DFT results

Sr6MgAg2 [Immm] by r2SCAN meta-GGA => E_hull 17 meV per atom, E_coh 2.16 eV per atom, density of states at the Fermi level 0.85 per eV per atom, band-structure Sommerfeld coefficient γ_band 18.18 mJ/(mol K²), crystal density 3.52 g/cm3
Ta₃Nb₂Mo [P2₁/m] by r2SCAN meta-GGA => E_hull 18 meV per atom, E_coh 7.13 eV per atom, density of states at the Fermi level 1.00 per eV per atom, band-structure Sommerfeld coefficient γ_band 14.16 mJ/(mol K²), crystal density 12.99 g/cm3, formation energy with SOC -0.070 eV per atom
Ta₃W₄Cr [P4/mmm] by r2SCAN meta-GGA => E_hull 92 meV per atom, E_coh 7.41 eV per atom, density of states at the Fermi level 0.46 per eV per atom, band-structure Sommerfeld coefficient γ_band 8.72 mJ/(mol K²), crystal density 17.21 g/cm3, formation energy with SOC -0.004 eV per atom
FeAsSe [Pmn2₁] by r2SCAN meta-GGA => E_hull 53 meV per atom, E_coh 3.59 eV per atom, density of states at the Fermi level 0.09 per eV per atom, band-structure Sommerfeld coefficient γ_band 0.63 mJ/(mol K²), crystal density 7.14 g/cm3; vs measured: FeAsSe (arsenopyrite type, P21/c): density 7.24 g/cm³ (298 K, X-ray density)
BaHgSbF [P4/nmm] by r2SCAN+rVV10 => E_hull 7 meV per atom, E_coh 3.58 eV per atom, density of states at the Fermi level 0.14 per eV per atom, band-structure Sommerfeld coefficient γ_band 1.32 mJ/(mol K²), crystal density 7.87 g/cm3, formation energy with SOC -1.933 eV per atom
Sr₂NiRuGa₆ [C2/m] by r2SCAN meta-GGA => E_hull 86 meV per atom, E_coh 3.60 eV per atom, density of states at the Fermi level 0.46 per eV per atom, band-structure Sommerfeld coefficient γ_band 10.8 mJ/(mol K²), crystal density 6.13 g/cm3
Sr₅MgIn₄ [P4/mmm] by r2SCAN meta-GGA => E_hull 38 meV per atom, E_coh 2.47 eV per atom, density of states at the Fermi level 0.57 per eV per atom, band-structure Sommerfeld coefficient γ_band 13.4 mJ/(mol K²), crystal density 4.50 g/cm3
LaNiAgAl₅ [Imm2] by r2SCAN meta-GGA => E_hull 51 meV per atom, E_coh 4.12 eV per atom, density of states at the Fermi level 0.29 per eV per atom, band-structure Sommerfeld coefficient γ_band 5.52 mJ/(mol K²), crystal density 5.02 g/cm3
Sc₃Rh₇P₄ [C2/m] by r2SCAN meta-GGA => E_hull 0.0 meV per atom, E_coh 5.70 eV per atom, density of states at the Fermi level 0.54 per eV per atom, band-structure Sommerfeld coefficient γ_band 17.8 mJ/(mol K²), crystal density 7.93 g/cm3
Ba₂Rh₂Cu [Immm] by r2SCAN meta-GGA => E_hull 41 meV per atom, E_coh 3.92 eV per atom, density of states at the Fermi level 0.70 per eV per atom, band-structure Sommerfeld coefficient γ_band 8.30 mJ/(mol K²), crystal density 7.58 g/cm3
Ba₂NiPt₃Sn₄ [P4̄m2] by r2SCAN meta-GGA => E_hull 32 meV per atom, E_coh 4.62 eV per atom, density of states at the Fermi level 0.53 per eV per atom, band-structure Sommerfeld coefficient γ_band 12.5 mJ/(mol K²), crystal density 9.71 g/cm3, formation energy with SOC -0.719 eV per atom
ZrRhCu [Cmcm] by r2SCAN meta-GGA => E_hull 10 meV per atom, E_coh 5.59 eV per atom, density of states at the Fermi level 0.64 per eV per atom, band-structure Sommerfeld coefficient γ_band 4.50 mJ/(mol K²), crystal density 8.86 g/cm3
CaRh₂Sn [P4/mmm] by r2SCAN meta-GGA => E_hull 49 meV per atom, E_coh 4.61 eV per atom, density of states at the Fermi level 0.21 per eV per atom, band-structure Sommerfeld coefficient γ_band 2.00 mJ/(mol K²), crystal density 8.67 g/cm3, formation energy with SOC -0.553 eV per atom
NbCrSi [P6̄2m] by r2SCAN meta-GGA => E_hull 13 meV per atom, E_coh 5.33 eV per atom, density of states at the Fermi level 0.48 per eV per atom, band-structure Sommerfeld coefficient γ_band 3.42 mJ/(mol K²), crystal density 6.53 g/cm3; vs measured: density 6.6 g/cm³ (Fe2P type, direct density measurement)
Mg14SiBi [Amm2] by r2SCAN meta-GGA => E_hull 123 meV per atom, E_coh 1.90 eV per atom, density of states at the Fermi level 0.35 per eV per atom, band-structure Sommerfeld coefficient γ_band 13.0 mJ/(mol K²), crystal density 2.67 g/cm3, formation energy with SOC 0.039 eV per atom
ScMg₄Pd₁₅ [P4/mmm] by r2SCAN meta-GGA => E_hull 8 meV per atom, E_coh 4.16 eV per atom, density of states at the Fermi level 0.88 per eV per atom, band-structure Sommerfeld coefficient γ_band 41.6 mJ/(mol K²), crystal density 9.43 g/cm3
CaLa₃Pd₁₂ [P4/mmm] by r2SCAN meta-GGA => E_hull 16 meV per atom, E_coh 4.69 eV per atom, density of states at the Fermi level 0.27 per eV per atom, band-structure Sommerfeld coefficient γ_band 10.2 mJ/(mol K²), crystal density 9.89 g/cm3
NbPd₂Te₃ [P2₁/m] by r2SCAN+rVV10 => E_hull 13 meV per atom, E_coh 4.33 eV per atom, density of states at the Fermi level 0.47 per eV per atom, band-structure Sommerfeld coefficient γ_band 6.66 mJ/(mol K²), crystal density 7.75 g/cm3, formation energy with SOC -0.464 eV per atom
LaCo₂Zn₅ [Immm] by r2SCAN meta-GGA => E_hull 158 meV per atom, E_coh 2.70 eV per atom, density of states at the Fermi level 0.47 per eV per atom, band-structure Sommerfeld coefficient γ_band 8.88 mJ/(mol K²), crystal density 7.30 g/cm3
PtZn₂Ge [P6₃/mmc] by r2SCAN meta-GGA => E_hull 114 meV per atom, E_coh 3.40 eV per atom, density of states at the Fermi level 0.17 per eV per atom, band-structure Sommerfeld coefficient γ_band 1.64 mJ/(mol K²), crystal density 10.42 g/cm3, formation energy with SOC -0.261 eV per atom
Ti₂PdPt₂ [P4/mbm] by r2SCAN meta-GGA => E_hull 67 meV per atom, E_coh 5.82 eV per atom, density of states at the Fermi level 0.49 per eV per atom, band-structure Sommerfeld coefficient γ_band 5.75 mJ/(mol K²), crystal density 12.31 g/cm3, formation energy with SOC -0.845 eV per atom
Ag₅Zn [R3̄c] by r2SCAN meta-GGA => E_hull 13 meV per atom, E_coh 2.64 eV per atom, density of states at the Fermi level 0.26 per eV per atom, band-structure Sommerfeld coefficient γ_band 3.72 mJ/(mol K²), crystal density 10 g/cm3
Y₅NiIr₄ [P4/mmm] by r2SCAN meta-GGA => E_hull 45 meV per atom, E_coh 6.13 eV per atom, density of states at the Fermi level 0.44 per eV per atom, band-structure Sommerfeld coefficient γ_band 10.4 mJ/(mol K²), crystal density 10.68 g/cm3, formation energy with SOC -0.739 eV per atom
LaZrIr [P4/nmm] by r2SCAN meta-GGA => E_hull 0.0 meV per atom, E_coh 6.34 eV per atom, density of states at the Fermi level 1.10 per eV per atom, band-structure Sommerfeld coefficient γ_band 7.80 mJ/(mol K²), crystal density 9.40 g/cm3, formation energy with SOC -0.756 eV per atom
Sc₂FeZn [P4/mmm] by r2SCAN meta-GGA => E_hull 97 meV per atom, E_coh 3.72 eV per atom, density of states at the Fermi level 0.92 per eV per atom, band-structure Sommerfeld coefficient γ_band 8.68 mJ/(mol K²), crystal density 4.95 g/cm3
Ag₃SiS₄ [Pmn2₁] by r2SCAN meta-GGA => E_hull 32 meV per atom, E_coh 3.49 eV per atom, density of states at the Fermi level 0.69 per eV per atom, band-structure Sommerfeld coefficient γ_band 13.04 mJ/(mol K²), crystal density 4.62 g/cm3
TiPdAg₂ [P4mm] by r2SCAN meta-GGA => E_hull 95 meV per atom, E_coh 3.81 eV per atom, density of states at the Fermi level 0.59 per eV per atom, band-structure Sommerfeld coefficient γ_band 5.56 mJ/(mol K²), crystal density 9.30 g/cm3
Ni₂PTe₂ [P6₃/mmc] by r2SCAN+rVV10 => E_hull 79 meV per atom, E_coh 3.94 eV per atom, density of states at the Fermi level 0.50 per eV per atom, band-structure Sommerfeld coefficient γ_band 5.85 mJ/(mol K²), crystal density 6.85 g/cm3, formation energy with SOC -0.267 eV per atom
NiMo₃S₄ [P1̄] by r2SCAN meta-GGA => E_hull 45 meV per atom, E_coh 4.87 eV per atom, density of states at the Fermi level 0.35 per eV per atom, band-structure Sommerfeld coefficient γ_band 6.64 mJ/(mol K²), crystal density 5.88 g/cm3
BaAgGa₂ [R3̄m] by r2SCAN meta-GGA => E_hull 85 meV per atom, E_coh 3.00 eV per atom, density of states at the Fermi level 0.67 per eV per atom, band-structure Sommerfeld coefficient γ_band 6.28 mJ/(mol K²), crystal density 6.11 g/cm3
LaMg₄Ag₅ [P4/mmm] by r2SCAN meta-GGA => E_hull 42 meV per atom, E_coh 2.71 eV per atom, density of states at the Fermi level 0.45 per eV per atom, band-structure Sommerfeld coefficient γ_band 10.6 mJ/(mol K²), crystal density 6.54 g/cm3
Ti₄CoAg [P4/mmm] by r2SCAN meta-GGA => E_hull 1 meV per atom, E_coh 4.55 eV per atom, density of states at the Fermi level 0.58 per eV per atom, band-structure Sommerfeld coefficient γ_band 8.16 mJ/(mol K²), crystal density 6.29 g/cm3